Simulation summary

Task: estimate the r²SCAN result for Co$_2$YSi$_2$ (I4/mmm).
Answer: conventional cell volume (10 atoms) 144.3 Å³ and volume per atom 14.43 Å³

Q: What does PET-OMat-S (machine-learned potential) give for Rh$_8$Zr (I4/mmm)?
A: The cell volume (18 atoms) is 265.8 Å³.